With PBE+D3(BJ), we obtain for orthorhombic hafnium(IV) selenide (Pca2₁, orthorhombic) a unit cell volume (Z = 4) of 268.2 Å³.

With MACE-MPA-0+D3(BJ) (machine-learned potential), we obtain for tetragonal Ag₄BrClI₂ (I4mm, tetragonal) (remark: doubtful: it relaxed to a cell whose proportions differ from the given one's by over 8%) a unit cell volume of 439.2 Å³ and a number of formula units Z of 2.

Calculations on cubic InLi₃ (Fm-3m, cubic) with PET-MAD-S 1.6 (machine-learned potential) yield a unit cell volume of 293.5 Å³ and a number of formula units Z of 4.

Calculations on orthorhombic CrTa₇ (Cmmm, orthorhombic) with r2SCAN+rVV10 yield a unit cell volume (16 atoms) of 273.5 Å³.

With r2SCAN+rVV10, we obtain for cubic Hf₃N₄Sc (Pm-3m, cubic) a unit cell volume (Z = 1) of 91.36 Å³.

With PBE+U, we obtain for monoclinic K₃MnO₇Sn₂ (C2/c, monoclinic) a unit cell volume (Z = 4) of 1022 Å³.

Calculations on trigonal F₆NaRhSr (P312, trigonal) with r2SCAN-L yield a unit cell volume of 135.7 Å³ and a number of formula units Z of 1.

With r2SCAN meta-GGA, we obtain for NiBe (Cmcm) a unit cell volume of 70.80 Å³, a number of formula units Z of 4 and a volume per atom of 8.850 Å³.

With HSE06 hybrid DFT, we obtain for Cs2AgNbS4 (Fddd) a unit cell volume of 2179 Å³, a number of formula units Z of 8 and a volume per atom of 34.05 Å³.

Calculations on orthorhombic HgMg₂SeTe₃Zn (Amm2, orthorhombic) with r2SCAN meta-GGA yield a unit cell volume of 496.5 Å³ and a number of atoms in the cell of 16.

With r2SCAN+rVV10, we obtain for tetragonal Br₅CsYb₂ (I4/mcm, tetragonal) a unit cell volume of 994.9 Å³ and a number of formula units Z of 4.

With PET-MAD-S 1.6 (machine-learned potential), we obtain for trigonal F₆LiRb₂Rh (P-3m1, trigonal) a unit cell volume of 152.7 Å³, a number of formula units Z of 1 and a volume per atom of 15.27 Å³.

With DFT (PBEsol), we obtain for tetragonal F₅InK₂ (P4/mmm, tetragonal) a unit cell volume (Z = 1) of 157.4 Å³.

Calculations on tetragonal AgFPbTe (P4/nmm, tetragonal) with SevenNet-l3i5 (machine-learned potential) yield a unit cell volume of 188.5 Å³ and a number of atoms in the cell of 8.

Calculations on rhombohedral Co₃GePdSi₃ (R3, rhombohedral) with optB88-vdW yield a unit cell volume (hexagonal axes) of 295.9 Å³ and a number of atoms in the cell of 24.

With DFT (PBEsol), we obtain for δ-AuSn a unit cell volume (Z = 2) of 90.32 Å³.

With TPSS, we obtain for Cs2Mg2PSb (P4mm) a unit cell volume (6 atoms) of 201.6 Å³.

With HSE06 hybrid DFT, we obtain for cubic GaLiMoOs (F-43m, cubic) a unit cell volume of 217.2 Å³ and a number of formula units Z of 4.

Calculations on cubic Hf₃N₄Zr (Pm-3m, cubic) with r2SCAN meta-GGA yield a unit cell volume of 93.28 Å³ and a number of formula units Z of 1.

Calculations on rhombohedral NiO₃Sc (R3, rhombohedral) with r2SCAN+U yield a unit cell volume (hexagonal axes) of 307.2 Å³ and a number of atoms in the cell of 30.

Calculations on HfZrGa2 (I41md) with PET-MAD-S 1.6 (machine-learned potential) yield a unit cell volume of 301.3 Å³ and a number of formula units Z of 4.

With SevenNet-l3i5 (machine-learned potential), we obtain for monoclinic yttrium orthoniobate a unit cell volume of 307.2 Å³, a number of atoms in the cell of 24 and a volume per atom of 12.80 Å³.

Calculations on orthorhombic GeLiO₅Ta (Pnma, orthorhombic) with SevenNet-l3i5 (machine-learned potential) yield a unit cell volume (Z = 4) of 403.9 Å³.

Calculations on rhombohedral MgS₂Se₃Zn₄ (R3m, rhombohedral) with DFT (PBEsol) yield a unit cell volume (hexagonal axes) of 652.9 Å³ and a number of atoms in the cell of 30.

With DFT-LDA, we obtain for Sr2TcO4 (I4/mmm) a unit cell volume (Z = 2) of 182.9 Å³ and a volume per atom of 13.06 Å³.

With PET-OMat-S (machine-learned potential), we obtain for cubic InLi₂Mg (Fm-3m, cubic) a unit cell volume of 301.6 Å³ and a number of atoms in the cell of 16.

With r2SCAN+rVV10, we obtain for CsCuIF (P3m1) a unit cell volume of 113.2 Å³ and a number of atoms in the cell of 4.

Calculations on orthorhombic gallium sesquiselenide (Cmc2₁, orthorhombic) with r2SCAN+D3(BJ)-ATM yield a unit cell volume of 468.4 Å³ and a number of formula units Z of 4.

Calculations on tetragonal Br₃Cl₃Cs₂Pb₂ (P-4m2, tetragonal) with DFT (PBE) yield a unit cell volume of 405.1 Å³ and a number of formula units Z of 1.

Calculations on hexagonal HfNbP₂ (P6₃mc, hexagonal) with PET-MAD-S 1.6 (machine-learned potential) yield a unit cell volume of 136.7 Å³ and a number of formula units Z of 2.

With r2SCAN meta-GGA, we obtain for tetragonal CdNa₂Se₄Sn (I-4, tetragonal) a unit cell volume (16 atoms) of 488.9 Å³.

Calculations on tetragonal K₁₇Pb₂ (P4/mmm, tetragonal) with r2SCAN meta-GGA yield a unit cell volume (19 atoms) of 1333 Å³.